* ZnIr₂Zr₃ (P4/mmm): r2SCAN meta-GGA energy above hull 92 meV/atom, cohesive energy 6.16 eV/atom, states at Fermi level 0.63 per eV per atom, unenhanced Sommerfeld coefficient 8.88 mJ/(mol K²), density 11.14 g/cm³, formation energy with spin-orbit coupling -0.692 eV/atom
* CaAu8Ga4 (I4/mmm): r2SCAN meta-GGA energy above hull 63 meV/atom, cohesive energy 3.42 eV/atom, states at Fermi level 0.32 per eV per atom, unenhanced Sommerfeld coefficient 9.6 mJ/(mol K²), density 13.45 g/cm³, formation energy with spin-orbit coupling -0.289 eV/atom
* SmSnF7 (P21/c): r2SCAN meta-GGA isochoric heat capacity (50 K) 43.2 J/(mol K), isochoric heat capacity (100 K) 101.7 J/(mol K), isochoric heat capacity (200 K) 162.9 J/(mol K), isochoric heat capacity (298 K) 189.0 J/(mol K), isochoric heat capacity (600 K) 214.2 J/(mol K), isochoric heat capacity (1000 K) 220.5 J/(mol K)
* Hf4Ta3NbN4 (I4mm): PBEsol+DMFT electronic heat capacity coefficient γ 14.35 mJ/(mol K²)
* MgMnPd2 (P4/mmm): r2SCAN meta-GGA energy above hull 21 meV/atom, cohesive energy 3.90 eV/atom, states at Fermi level 0.16 per eV per atom, unenhanced Sommerfeld coefficient 1.52 mJ/(mol K²), density 7.94 g/cm³
* K₂EuWO₈P (Ibca): r²SCAN, quasi-harmonic to first order, at constant pressure, with the electrons' part, if any heat capacity at constant pressure at 300 K by r2SCAN 244 J/(mol K)
* CaLaMgZn (F-43m): r2SCAN meta-GGA energy above hull 45 meV/atom, cohesive energy 2.47 eV/atom, states at Fermi level 0.88 per eV per atom, unenhanced Sommerfeld coefficient 8.32 mJ/(mol K²), density 3.96 g/cm³
* BeIr (P6̄m2): r²SCAN, harmonic, at constant volume harmonic heat capacity at 298 K by r2SCAN 41.4 J/(mol K)
* CaGe₂P₂ (R3̄m): r²SCAN+rVV10 energy above hull 87 meV/atom, cohesive energy 3.99 eV/atom, states at Fermi level 0.07 per eV per atom, unenhanced Sommerfeld coefficient 0.80 mJ/(mol K²), density 4.02 g/cm³
* Rh3Sn (Pm-3m), (111) surface, 6.8 Å film: PBEsol+DMFT electronic heat capacity coefficient γ 10.136 mJ/(mol K²)
* Ag₂As₂O₇ (Fd3̄m): r2SCAN meta-GGA isochoric heat capacity (50 K) 29 J/(mol K), isochoric heat capacity (100 K) 81 J/(mol K), isochoric heat capacity (200 K) 165 J/(mol K), isochoric heat capacity (298 K) 209 J/(mol K), isochoric heat capacity (600 K) 254 J/(mol K), isochoric heat capacity (1000 K) 266 J/(mol K)
* Rb₂BiMoO₈P (Ibca): r2SCAN meta-GGA isochoric heat capacity (50 K) 86 J/(mol K), isochoric heat capacity (100 K) 147 J/(mol K), isochoric heat capacity (200 K) 209 J/(mol K), isochoric heat capacity (298 K) 244 J/(mol K), isochoric heat capacity (600 K) 294 J/(mol K), isochoric heat capacity (1000 K) 312 J/(mol K)
* NbW7 (P4/mmm): PBEsol+DMFT electronic heat capacity coefficient γ 7.240 mJ/(mol K²)
* RuCoSc₂ (P4/mmm): r2SCAN meta-GGA energy above hull 14 meV/atom, cohesive energy 5.21 eV/atom, states at Fermi level 0.51 per eV per atom, unenhanced Sommerfeld coefficient 4.84 mJ/(mol K²), density 6.49 g/cm³
* LiNd₃CuHfS₄O₂₈Te₄ (P1): harmonic phonons (r²SCAN+U, with PBEsol+U's Born charges) ratio of the lowest phonon gap's upper edge to its lower (1 if there is no gap) by r2SCAN+U 1.02, zero-point energy by r2SCAN+U 79.3 meV per atom, vibrational entropy at 298 K by r2SCAN+U 840 J/(mol K), harmonic heat capacity at 298 K by r2SCAN+U 739 J/(mol K)
* MgK₄Br₆ (R3̄c): r²SCAN+rVV10 vibrational entropy (50 K) 87 J/(mol K), vibrational entropy (100 K) 216 J/(mol K), vibrational entropy (200 K) 385 J/(mol K), vibrational entropy (298 K) 491 J/(mol K), vibrational entropy (600 K) 680 J/(mol K), vibrational entropy (1000 K) 820 J/(mol K)
* PtPdNbTa (P4mm): r2SCAN meta-GGA energy above hull 58 meV/atom, cohesive energy 6.54 eV/atom, states at Fermi level 0.55 per eV per atom, unenhanced Sommerfeld coefficient 5.16 mJ/(mol K²), density 14.37 g/cm³, formation energy with spin-orbit coupling -0.491 eV/atom
* alpha-Hg₃S₂Cl₂: r²SCAN+rVV10 vibrational entropy (50 K) 69.3 J/(mol K), vibrational entropy (100 K) 140.0 J/(mol K), vibrational entropy (200 K) 237.3 J/(mol K), vibrational entropy (298 K) 301.7 J/(mol K), vibrational entropy (600 K) 420.0 J/(mol K), vibrational entropy (1000 K) 508.2 J/(mol K)
* RuPd₃Co₄ (Immm): PBEsol+DMFT electronic heat capacity coefficient γ 186.80 mJ/(mol K²)
* AlPdCoTi (F4̄3m): r2SCAN meta-GGA energy above hull 32 meV/atom, cohesive energy 4.93 eV/atom, states at Fermi level 0.39 per eV per atom, unenhanced Sommerfeld coefficient 3.72 mJ/(mol K²), density 7.18 g/cm³
* PtCo₈Nb₃ (P3m1): PBEsol+DMFT electronic heat capacity coefficient γ 77.40 mJ/(mol K²)
* Al₄CuPd₂Y (R3̄m): r2SCAN meta-GGA energy above hull 115 meV/atom, cohesive energy 4.47 eV/atom, states at Fermi level 0.33 per eV per atom, unenhanced Sommerfeld coefficient 6.24 mJ/(mol K²), density 5.87 g/cm³
* CoFe₂B₂ (P4/mbm): r2SCAN meta-GGA energy above hull 27 meV/atom, cohesive energy 5.52 eV/atom, states at Fermi level 0.51 per eV per atom, unenhanced Sommerfeld coefficient 6.05 mJ/(mol K²), density 7.36 g/cm³
* LaNi2Al (Pmma): r2SCAN meta-GGA energy above hull 53 meV/atom, cohesive energy 4.65 eV/atom, states at Fermi level 0.46 per eV per atom, unenhanced Sommerfeld coefficient 4.36 mJ/(mol K²), density 6.56 g/cm³
* Zn₆Au₄Sc (P6̄m2): r2SCAN meta-GGA energy above hull 71 meV/atom, cohesive energy 2.71 eV/atom, states at Fermi level 0.38 per eV per atom, unenhanced Sommerfeld coefficient 9.8 mJ/(mol K²), density 10.76 g/cm³, formation energy with spin-orbit coupling -0.315 eV/atom
* Sr₆Te₃Se₂S (C2/m): r²SCAN+rVV10 isochoric heat capacity (50 K) 138 J/(mol K), isochoric heat capacity (100 K) 238 J/(mol K), isochoric heat capacity (200 K) 282 J/(mol K), isochoric heat capacity (298 K) 292 J/(mol K), isochoric heat capacity (600 K) 298 J/(mol K), isochoric heat capacity (1000 K) 299 J/(mol K)
* TaMn₆O₁₂ (R3̄): r²SCAN+U energy above hull 65 meV/atom, states at Fermi level 0.19 per eV per atom, unenhanced Sommerfeld coefficient 8.6 mJ/(mol K²), density 5.78 g/cm³, formation energy with spin-orbit coupling -2.143 eV/atom
* DyKS₂ (R3̄m): r²SCAN+rVV10 vibrational entropy (50 K) 12.8 J/(mol K), vibrational entropy (100 K) 43.2 J/(mol K), vibrational entropy (200 K) 95.6 J/(mol K), vibrational entropy (298 K) 131.6 J/(mol K), vibrational entropy (600 K) 198.8 J/(mol K), vibrational entropy (1000 K) 249.2 J/(mol K)
* Zr₅ScN₆ (C2/m): r2SCAN meta-GGA energy above hull 7 meV/atom, cohesive energy 7.10 eV/atom, states at Fermi level 0.28 per eV per atom, unenhanced Sommerfeld coefficient 7.9 mJ/(mol K²), density 6.79 g/cm³
* pyrite-type SnO2 (Pa-3): r2SCAN meta-GGA vibrational entropy (50 K) 2.4 J/(mol K), vibrational entropy (100 K) 11.4 J/(mol K), vibrational entropy (200 K) 33.0 J/(mol K), vibrational entropy (298 K) 52.5 J/(mol K), vibrational entropy (600 K) 96.9 J/(mol K), vibrational entropy (1000 K) 132.9 J/(mol K) [experiment: SnO2 (P42/mnm): standard entropy = 49 J/(mol K) (298 K)]
* Sr2Pd3Au (R-3m): r2SCAN meta-GGA energy above hull 0.0 meV/atom, cohesive energy 3.92 eV/atom, states at Fermi level 0.40 per eV per atom, unenhanced Sommerfeld coefficient 5.58 mJ/(mol K²), density 9.19 g/cm³, formation energy with spin-orbit coupling -0.702 eV/atom
* Ni₃In with 1 of 6 In atoms replaced by Ga: r2SCAN meta-GGA volume change on forming from the elements -12.40 %, heat of formation -0.0819 eV/atom, energy above competing phases 0.0571 eV/atom